Simulation summary

We ran DFT (r2SCAN) on Sc8TeSe3 [Amm2] and found that its unit-cell volume is 486.3 Å³ and its number of formula units Z is 2.